Zr₂SnO₅ (zirconium tin oxide) (space group P2₁/c) was studied in r2SCAN meta-GGA, where its conventional cell volume equals 427.5 Å³ and its number of atoms in the cell equals 32. Within r2SCAN+rVV10, La₄OsI₅ (lanthanum osmium iodide) (space group C2/m) is found to have a unit cell volume of 768.4 Å³, a number of atoms in the cell of 20 and a volume per atom of 38.42 Å³. PdMo(NH₃)₄O₄ (space group I4₁/amd) was studied in r2SCAN+rVV10, where its conventional cell volume (88 atoms) equals 843.9 Å³. Within r2SCAN+rVV10, magnesium niobate (space group R3) is found to have a volume of the unit cell (hexagonal axes, Z = 3) of 326.7 Å³. Within r2SCAN+rVV10, sudburyite (PdSb) (space group P63/mmc) is found to have a unit-cell volume of 81.40 Å³ and a number of formula units Z of 2. Within MACE-MPA-0 (machine-learned potential), intermetallic Pd₃In (space group Pm3̄m) is found to have a unit cell volume (4 atoms) of 67.20 Å³. tungsten dichloride dioxide (space group Fmm2) was studied in GGA-PBEsol, where its volume of the conventional unit cell (20 atoms) equals 435.8 Å³. PtS (space group P42/mmc) was studied in r2SCAN meta-GGA, where its unit cell volume equals 74.68 Å³ and its number of formula units Z equals 2. CaPt₃B (calcium platinum boride) (space group P6̄m2) was studied in r2SCAN meta-GGA, where its cell volume equals 77.35 Å³ and its number of formula units Z equals 1. Within PET-OMAD-S (machine-learned potential), TlPbBr3 (space group R-3c) is found to have a unit cell volume (hexagonal axes) of 1092 Å³, a number of atoms in the cell of 30 and a volume per atom of 36.39 Å³. Within r2SCAN+rVV10, HfTeS₄ (space group C2/m) is found to have a unit cell volume of 283.7 Å³, a number of formula units Z of 2 and a volume per atom of 23.64 Å³. Within PET-OMat-S+D3(BJ) (machine-learned potential), W₃MoSe₆Te₂ (space group Pmm2) is found to have a unit-cell volume (12 atoms) of 253.8 Å³ and a volume per atom of 21.15 Å³. Ba2CaTe3 (space group P-3m1) was studied in SevenNet-0+D3(BJ) (machine-learned potential), where its unit cell volume (Z = 1) equals 228.8 Å³. LiScZrCoCu2Al3 (space group Pm) was studied in BEEF-vdW, where its cell volume V equals 144.4 Å³ and its number of atoms in the cell equals 9. Within r2SCAN meta-GGA, CoAlB (space group Cmcm) is found to have a unit-cell volume of 120.8 Å³ and a number of atoms in the cell of 12. Within HSE06 hybrid DFT, YCu3Al2 (space group Cmmm) is found to have a cell volume of 192.1 Å³ and a number of formula units Z of 2. Within r2SCAN meta-GGA, Sn2GeSiO8 (space group C2) is found to have a unit cell volume of 379.5 Å³ and a number of formula units Z of 2. Within GGA-PBEsol, B2 TiCu (space group Pm3̄m) is found to have a volume of the unit cell (Z = 1) of 28.13 Å³ and a volume per atom of 14.06 Å³. Within HSE06 hybrid DFT, intermetallic Hf₃ZrAu₄Al₄ (space group Imm2) is found to have a cell volume V of 441.0 Å³, a number of atoms in the cell of 24 and a volume per atom of 18.38 Å³. CdI2-type hafnium diselenide was studied in PET-MAD-S 1.6+D3(BJ) (machine-learned potential), where its unit-cell volume (3 atoms) equals 75.42 Å³ and its volume per atom equals 25.14 Å³. RuNi₃GeSi₃ (space group R3) was studied in r2SCAN meta-GGA, where its volume of the unit cell (hexagonal axes) equals 285.1 Å³ and its number of formula units Z equals 3. Pb₂₇PdTi₂O₃₃ (lead palladium titanium oxide) (space group P1) was studied in r2SCAN+rVV10, where its cell volume equals 1124 Å³ and its number of atoms in the cell equals 63. wolframite-type ScTaO4 (space group P2/c) was studied in DFT-LDA, where its conventional cell volume (Z = 2) equals 135.8 Å³ and its volume per atom equals 11.32 Å³. Within PET-OMat-S (machine-learned potential), Nb2RuNi (space group P4/mmm) is found to have a unit cell volume of 60.91 Å³, a number of atoms in the cell of 4 and a volume per atom of 15.23 Å³. InAlGa₂As₂Sb₂ (space group Pm) was studied in DFT-LDA, where its unit cell volume (8 atoms) equals 210.7 Å³. MgZn5S3Se3 (space group P3m1) was studied in PBEsol+U, where its unit-cell volume equals 251.3 Å³ and its number of formula units Z equals 1. YFe₂Ga₂C (yttrium iron gallium carbide) (space group P4/mmm) was studied in MACE-MPA-0 (machine-learned potential), where its cell volume V (6 atoms) equals 83.12 Å³. Within SCAN, intermetallic ZrNi₂Sn (space group P6₃/mmc) is found to have a volume of the conventional unit cell of 125.4 Å³ and a number of formula units Z of 2. Within GGA-PBEsol, YScInN₃ (yttrium scandium indium nitride) (space group Pmmn) is found to have a conventional cell volume of 152.3 Å³ and a number of formula units Z of 2. barium metaplumbate (space group Imma) was studied in MACE-MPA-0 (machine-learned potential), where its cell volume (Z = 4) equals 328.4 Å³. Within PET-OMAD-S (machine-learned potential), Li₂HgSiSe₄ (space group C2) is found to have a conventional cell volume of 382.2 Å³, a number of formula units Z of 2 and a volume per atom of 23.89 Å³. Within SevenNet-l3i5 (machine-learned potential), Cu₂ZnO₄ (copper zinc oxide) (space group Fd3̄m) is found to have a volume of the conventional unit cell of 592.5 Å³, a number of formula units Z of 8 and a volume per atom of 10.58 Å³.